DFT results

- Ba2ZrO3(O2) (Cm): HSE magnetic moment 0.00 μB/formula unit
- Ag4O(SeO4) (#82): r²SCAN magnetic moment 0.00 μB/formula unit